Task: estimate the r2SCAN+rVV10 result for TaMoCl$_{7}$ (tantalum molybdenum chloride) (space group P4$_{2}$/mmc, no. 131).
Answer: max. AM spin splitting 0.57 eV, average altermagnetic spin splitting 0.224 eV and altermagnetic (AM) stabilisation energy ΔE = min(E$_{non}$-AM) − min(E$_{AM}$) 64.4 meV per magnetic atom

Task: estimate the PBEsol+DMFT at 600 K with a fixed double counting, paramagnetic result for Cr3Si-type Ti$_{3}$Hg.
Answer: DMFT gap in the paramagnetic phase 0.0 eV, mass enhancement m*/m from DFT+DMFT 1.2, Sommerfeld parameter γ per f.u. in dynamical mean-field theory (DMFT) 13.5 mJ/(mol K²), largest instantaneous local magnetic moment along one axis from DMFT 1.70 μB and largest PM-state long-lived site magnetic moment along one axis calculated with DMFT 0.2 μB

Task: estimate the DFT (r2SCAN) result for Cu5Zn4Ga (space group P4/nmm).
Answer: flat-surface solar absorptance 22 %, −ε$_{1}$/ε$_{2}$ at 800 nm 7.54, reflectance (800 nm) 95 %, visible light transmission (VLT) at 10 nm film thickness 37 %, absolute reflectance anisotropy between polarizations at 800 nm 1 points and plasma frequency anisotropy ω$_{p}$,mid/ω$_{p}$,max along the principal axes 1

Q: What does r2SCAN+rVV10 give for intermetallic KInBi$_{2}$ (space group I4/mcm, no. 140)?
A: The net magnetic moment μ is 0.00 μ_B/atom.